As2SrZn (Pnma, no. 62) by r²SCAN -> sunlight absorbed by an opaque piece 64 %, daylight through a 10 nm film 43 %, width of hyperbolic range 0.00 eV, mean interband ε2 from 800 to 2500 nm 7.3
Pt2CuAl (P4/mmm), Zn substituting for Pt, 1 in 16 by r²SCAN+rVV10 -> density of states within about 0.4 eV of the Fermi level 0.204 states/eV per atom
BaO3Sn2 (C2/c, no. 15), shear strain of +2.25% between the [001] and [010] directions by DD-PBE0 -> calculated band gap 2.0 eV
BSe3Tl (Cc, no. 9) by r²SCAN+SOC (remark: The undoped crystal's own electrons and holes change the coefficient by 10 μV/K or more up to 10¹⁸ per cm³ at 900 K, and the second set's often at heavier doping and lower temperature too. Those values hang on the gap, and on giving electrons and holes the same relaxation time. r2SCAN usually makes a gap too narrow. HSE06 gives these bands a gap of 1.56 eV) -> undoped conductivity over relaxation time (600 K) 0.00018 ×10¹⁸ per Ω m s, undoped conductivity over relaxation time (900 K) 0.010 ×10¹⁸ per Ω m s